We ran r2SCAN+rVV10 on Cs3TlCe2S6 (space group C2/m, no. 12) and found that its DOS effective mass md* of the conduction band is 32 m_0, its conduction-band effective DOS at room temperature is 4.5e+21 per cm³, its ΔE to next CB is 0.00 eV, its hole effective mass is 1.7 m_0, its density of states effective mass of holes is 1.9 m_0 and its hole effective density of states (Nv) at room temperature is 6.4e+19 per cm³.

We ran r2SCAN+rVV10 on C7H8N2S (space group P21/c, no. 14) and found that its DOS effective mass md* of the conduction band is 5.0 m_0, its conduction-band effective DOS at room temperature is 2.8e+20 per cm³, its ΔE to next CB is 0.00 eV, its hole effective mass is 16 m_0, its density of states effective mass of holes is 15 m_0 and its hole effective density of states (Nv) at room temperature is 1.5e+21 per cm³.

We ran r2SCAN meta-GGA on AgTeO3 (space group P21/c, no. 14) and found that its DOS effective mass md* of the conduction band is 1.1 m_0, its conduction-band effective DOS at room temperature is 2.8e+19 per cm³, its ΔE to next CB is 0.11 eV, its hole effective mass is 6.2 m_0, its density of states effective mass of holes is 11 m_0 and its hole effective density of states (Nv) at room temperature is 9.3e+20 per cm³.

When C12H15N3O7S (space group P21, no. 4) is calculated with r2SCAN+rVV10, the DOS effective mass md* of the conduction band is 9.7 m_0, the conduction-band effective DOS at room temperature is 7.6e+20 per cm³, the ΔE to next CB is 0.00 eV, the hole effective mass is 18 m_0, the density of states effective mass of holes is 15 m_0 and the hole effective density of states (Nv) at room temperature is 1.5e+21 per cm³.

We ran r2SCAN meta-GGA on Na4IrO5 (space group P-1) and found that its DOS effective mass md* of the conduction band is 14 m_0, its conduction-band effective DOS at room temperature is 1.3e+21 per cm³, its spacing of the two lowest conduction bands in the spin channel of the CBM is 0.00 eV, its hole effective mass is 19 m_0, its density of states effective mass of holes is 16 m_0 and its hole effective density of states (Nv) at room temperature is 1.6e+21 per cm³.

When C16H14CdN2O6 (space group C2/c) is calculated with r2SCAN+rVV10, the DOS effective mass md* of the conduction band is 8.4 m_0, the conduction-band effective DOS at room temperature is 6.1e+20 per cm³, the ΔE to next CB is 0.00 eV, the hole effective mass is 2.3 m_0, the density of states effective mass of holes is 2.3 m_0 and the hole effective density of states (Nv) at room temperature is 8.6e+19 per cm³.

We ran r2SCAN+rVV10 on CuAlSe2 (space group P42/m, no. 84) and found that its DOS effective mass md* of the conduction band is 1.5 m_0, its conduction-band effective DOS at room temperature is 4.4e+19 per cm³, its ΔE to next CB is 0.00 eV, its hole effective mass is 1.0 m_0, its density of states effective mass of holes is 1.7 m_0 and its hole effective density of states (Nv) at room temperature is 5.6e+19 per cm³.

When Ag4CdGe2S7 (space group Cc, no. 9) is calculated with r2SCAN meta-GGA, the DOS effective mass md* of the conduction band is 0.18 m_0, the conduction-band effective DOS at room temperature is 1.9e+18 per cm³, the ΔE to next CB is 1.01 eV, the hole effective mass is 1.7 m_0, the density of states effective mass of holes is 2.7 m_0 and the hole effective density of states (Nv) at room temperature is 1.1e+20 per cm³.

When LiSr2OsN4 (space group P21/m, no. 11) is calculated with r2SCAN meta-GGA, the DOS effective mass md* of the conduction band is 8.0 m_0, the conduction-band effective DOS at room temperature is 5.6e+20 per cm³, the spacing of the two lowest conduction bands in the spin channel of the CBM is 0.00 eV, the hole effective mass is 3.6 m_0, the density of states effective mass of holes is 8.4 m_0 and the hole effective density of states (Nv) at room temperature is 6.1e+20 per cm³.

When Tl2MgCoF6 (space group Fm-3m, no. 225) is calculated with r2SCAN+U, the DOS effective mass md* of the conduction band is 23 m_0, the conduction-band effective DOS at room temperature is 2.8e+21 per cm³, the spacing of the two lowest conduction bands in the spin channel of the CBM is 0.34 eV, the hole effective mass is 7.6 m_0, the density of states effective mass of holes is 9.4 m_0 and the hole effective density of states (Nv) at room temperature is 7.3e+20 per cm³.

We ran r2SCAN+rVV10 on TlLuGeS3 (space group P21/m, no. 11) and found that its DOS effective mass md* of the conduction band is 1.5 m_0, its conduction-band effective DOS at room temperature is 4.6e+19 per cm³, its ΔE to next CB is 0.60 eV, its hole effective mass is 0.51 m_0, its density of states effective mass of holes is 0.86 m_0 and its hole effective density of states (Nv) at room temperature is 2e+19 per cm³.

We ran r2SCAN meta-GGA on Cs4CuGe2O7 (space group P-1) and found that its DOS effective mass md* of the conduction band is 15 m_0, its conduction-band effective DOS at room temperature is 1.4e+21 per cm³, its spacing of the two lowest conduction bands in the spin channel of the CBM is 0.97 eV, its density of states effective mass of holes is 15 m_0, its hole effective density of states (Nv) at room temperature is 1.5e+21 per cm³ and its energy separation to the next valence band of the same spin is 0.79 eV.

We ran r2SCAN meta-GGA on K2LiInMo3O12 (space group P21, no. 4) and found that its DOS effective mass md* of the conduction band is 2.2 m_0, its conduction-band effective DOS at room temperature is 8.4e+19 per cm³, its ΔE to next CB is 0.15 eV, its hole effective mass is 23 m_0, its density of states effective mass of holes is 13 m_0 and its hole effective density of states (Nv) at room temperature is 1.1e+21 per cm³.

When MgMnP2O7 (space group P-1, no. 2) is calculated with r2SCAN+U, the DOS effective mass md* of the conduction band is 0.52 m_0, the conduction-band effective DOS at room temperature is 9.4e+18 per cm³, the spacing of the two lowest conduction bands in the spin channel of the CBM is 0.64 eV, the hole effective mass is 27 m_0, the density of states effective mass of holes is 18 m_0 and the hole effective density of states (Nv) at room temperature is 2e+21 per cm³.

When ZnTe (space group P6422, no. 181) is calculated with r2SCAN+rVV10, the DOS effective mass md* of the conduction band is 0.26 m_0, the conduction-band effective DOS at room temperature is 3.3e+18 per cm³, the ΔE to next CB is 1.53 eV, the hole effective mass is 0.32 m_0, the density of states effective mass of holes is 1.4 m_0 and the hole effective density of states (Nv) at room temperature is 4.1e+19 per cm³. In experiments on ZnTe (phase not stated), the hole mass is 0.6 m_e (weighted average).

We ran r2SCAN meta-GGA on RaCoCm2S5 (space group I4/mcm, no. 140) and found that its DOS effective mass md* of the conduction band is 1.2 m_0, its conduction-band effective DOS at room temperature is 3.2e+19 per cm³, its spacing of the two lowest conduction bands in the spin channel of the CBM is 0.47 eV, its hole effective mass is 0.85 m_0, its density of states effective mass of holes is 0.82 m_0 and its hole effective density of states (Nv) at room temperature is 1.9e+19 per cm³.

When C6H34B20N2O2 (space group P-1, no. 2) is calculated with r2SCAN+rVV10, the DOS effective mass md* of the conduction band is 13 m_0, the conduction-band effective DOS at room temperature is 1.2e+21 per cm³, the ΔE to next CB is 0.93 eV, the hole effective mass is 19 m_0, the density of states effective mass of holes is 10 m_0 and the hole effective density of states (Nv) at room temperature is 8.2e+20 per cm³.

When Ag8SnTe6 (space group Pmn21, no. 31) is calculated with r2SCAN+rVV10, the DOS effective mass md* of the conduction band is 0.19 m_0, the conduction-band effective DOS at room temperature is 2.2e+18 per cm³, the ΔE to next CB is 0.42 eV, the hole effective mass is 0.71 m_0, the density of states effective mass of holes is 0.93 m_0 and the hole effective density of states (Nv) at room temperature is 2.3e+19 per cm³.

We ran r2SCAN+rVV10 on SrCaS2 (space group R-3m) and found that its DOS effective mass md* of the conduction band is 1.0 m_0, its conduction-band effective DOS at room temperature is 2.7e+19 per cm³, its ΔE to next CB is 2.77 eV, its hole effective mass is 0.91 m_0, its density of states effective mass of holes is 1.4 m_0 and its hole effective density of states (Nv) at room temperature is 4.1e+19 per cm³.

When SrSiF6 (space group R-3m) is calculated with r2SCAN meta-GGA, the DOS effective mass md* of the conduction band is 0.51 m_0, the conduction-band effective DOS at room temperature is 9.2e+18 per cm³, the ΔE to next CB is 2.19 eV, the hole effective mass is 3.0 m_0, the density of states effective mass of holes is 3.3 m_0 and the hole effective density of states (Nv) at room temperature is 1.5e+20 per cm³.

When Na2LiRuF6 (space group P21/c, no. 14) is calculated with r2SCAN meta-GGA, the DOS effective mass md* of the conduction band is 28 m_0, the conduction-band effective DOS at room temperature is 3.7e+21 per cm³, the spacing of the two lowest conduction bands in the spin channel of the CBM is 0.00 eV, the spin splitting between the conduction band edges is 1.60 eV, the hole effective mass is 34 m_0 and the density of states effective mass of holes is 18 m_0.

When LiGdNiSn (space group F-43m) is calculated with r2SCAN meta-GGA, the DOS effective mass md* of the conduction band is 4.2 m_0, the conduction-band effective DOS at room temperature is 2.2e+20 per cm³, the spacing of the two lowest conduction bands in the spin channel of the CBM is 0.80 eV, the hole effective mass is 0.38 m_0, the density of states effective mass of holes is 1.6 m_0 and the hole effective density of states (Nv) at room temperature is 5.3e+19 per cm³.

When K3La2ErSe6 (space group C2/m) is calculated with r2SCAN+rVV10, the DOS effective mass md* of the conduction band is 1.5 m_0, the conduction-band effective DOS at room temperature is 4.5e+19 per cm³, the ΔE to next CB is 0.23 eV, the hole effective mass is 0.98 m_0, the density of states effective mass of holes is 1.7 m_0 and the hole effective density of states (Nv) at room temperature is 5.7e+19 per cm³.

When Ni3(AsO4)2 (space group P-1) is calculated with r2SCAN+U, the DOS effective mass md* of the conduction band is 0.41 m_0, the conduction-band effective DOS at room temperature is 6.5e+18 per cm³, the spacing of the two lowest conduction bands in the spin channel of the CBM is 0.55 eV, the hole effective mass is 8.3 m_0, the density of states effective mass of holes is 9.9 m_0 and the hole effective density of states (Nv) at room temperature is 7.8e+20 per cm³.

We ran r2SCAN meta-GGA on Ca2Mg5Si8O22F2 (space group C2/m) and found that its DOS effective mass md* of the conduction band is 0.48 m_0, its conduction-band effective DOS at room temperature is 8.3e+18 per cm³, its ΔE to next CB is 1.51 eV, its hole effective mass is 4.4 m_0, its density of states effective mass of holes is 6.3 m_0 and its hole effective density of states (Nv) at room temperature is 4e+20 per cm³.

We ran r2SCAN meta-GGA on Rb3RuOF5 (space group I4mm) and found that its DOS effective mass md* of the conduction band is 23 m_0, its conduction-band effective DOS at room temperature is 2.8e+21 per cm³, its spacing of the two lowest conduction bands in the spin channel of the CBM is 0.00 eV, its hole effective mass is 23 m_0, its density of states effective mass of holes is 13 m_0 and its hole effective density of states (Nv) at room temperature is 1.2e+21 per cm³.

We ran r2SCAN meta-GGA on Ba2SrU3N8 (space group R3m, no. 160) and found that its DOS effective mass md* of the conduction band is 16 m_0, its conduction-band effective DOS at room temperature is 1.7e+21 per cm³, its ΔE to next CB is 0.01 eV, its hole effective mass is 1.9 m_0, its density of states effective mass of holes is 5.8 m_0 and its hole effective density of states (Nv) at room temperature is 3.5e+20 per cm³.

We ran r2SCAN meta-GGA on KCd(CO3)F (space group P-6c2, no. 188) and found that its DOS effective mass md* of the conduction band is 0.56 m_0, its conduction-band effective DOS at room temperature is 1.1e+19 per cm³, its ΔE to next CB is 1.68 eV, its hole effective mass is 6.2 m_0, its density of states effective mass of holes is 24 m_0 and its hole effective density of states (Nv) at room temperature is 3e+21 per cm³.

When Rb3ScPu2S6 (space group C2/m, no. 12) is calculated with r2SCAN+rVV10, the DOS effective mass md* of the conduction band is 14 m_0, the conduction-band effective DOS at room temperature is 1.3e+21 per cm³, the spacing of the two lowest conduction bands in the spin channel of the CBM is 0.00 eV, the density of states effective mass of holes is 23 m_0, the hole effective density of states (Nv) at room temperature is 2.8e+21 per cm³ and the energy separation to the next valence band of the same spin is 0.00 eV.

We ran r2SCAN meta-GGA on ordered In1.75Ga0.25O3 (space group C2/c, no. 15) and found that its DOS effective mass md* of the conduction band is 0.21 m_0, its conduction-band effective DOS at room temperature is 2.4e+18 per cm³, its ΔE to next CB is 3.97 eV, its hole effective mass is 5.5 m_0, its density of states effective mass of holes is 10 m_0 and its hole effective density of states (Nv) at room temperature is 8.2e+20 per cm³.

When Cs2SrPbF6 (space group Fm-3m, no. 225) is calculated with r2SCAN meta-GGA, the DOS effective mass md* of the conduction band is 3.0 m_0, the conduction-band effective DOS at room temperature is 1.3e+20 per cm³, the ΔE to next CB is 0.36 eV, the hole effective mass is 1.5 m_0, the density of states effective mass of holes is 3.3 m_0 and the hole effective density of states (Nv) at room temperature is 1.5e+20 per cm³.

When Mn3GeBr8 (space group R-3m, no. 166) is calculated with r2SCAN+U+rVV10, the DOS effective mass md* of the conduction band is 2.1 m_0, the conduction-band effective DOS at room temperature is 7.6e+19 per cm³, the spacing of the two lowest conduction bands in the spin channel of the CBM is 0.00 eV, the hole effective mass is 2.6 m_0, the density of states effective mass of holes is 6.7 m_0 and the hole effective density of states (Nv) at room temperature is 4.3e+20 per cm³.